Simulation summary

Q: What does DFT-HSE06 give for W on Hf's site next to interstitial H in monoclinic HfO2 (P21/c) (remark: some electrons of W_Hf–H_i(-3) may be the host's own; shallow levels aren't counted)?
A: The lowest stable charge state is -3 e.